With GGA-PBE, we obtain for tetragonal MgHg2 (space group I4/mmm, No. 139) a unit cell volume of 136.9 Å³ and a number of formula units Z of 2.
With PET-OMat-S (machine-learned potential), we obtain for monoclinic Zr3TiNi4In2Sb2 (space group C2, No. 5) a unit cell volume of 452.7 Å³ and a number of formula units Z of 2.
Calculations on Li4MnW3O12 (space group P2) with r2SCAN+U yield a unit cell volume of 220.8 Å³, a number of atoms in the cell of 20 and a volume per atom of 11.04 Å³.
Calculations on orthorhombic Pd3Ag4 (space group Immm, No. 71) with PET-OMat-S (machine-learned potential) yield a unit cell volume of 232.9 Å³ and a number of atoms in the cell of 14.
With r²SCAN, we obtain for hexagonal Pt4Sn3Sb (space group P63/mmc, No. 194) a unit cell volume (16 atoms) of 326.7 Å³ and a volume per atom of 20.42 Å³.
With GGA-PBEsol, we obtain for rhombohedral LaFeAl4Ge2 (space group R-3m, No. 166) a unit cell volume (hexagonal axes) of 460.0 Å³ and a number of atoms in the cell of 24.
Calculations on monoclinic Rb4CdZnSn2 (space group C2/m, No. 12) with DFT-LDA yield a unit cell volume of 582.7 Å³, a number of formula units Z of 2 and a volume per atom of 36.42 Å³.
With r2SCAN+U, we obtain for rhombohedral RbRa2Ni2F9 (space group R3m, No. 160) a unit cell volume (hexagonal axes) of 635.9 Å³ and a number of atoms in the cell of 42.